Calculations on orthorhombic Br5 Rb3 Zn1 (Pnma) with r2SCAN+rVV10 yield a hole effective mass along the c axis of 2.5 m₀, a hole effective mass along [100] of 9.5 m₀ and a b-axis hole mass mh,b of 12 m₀.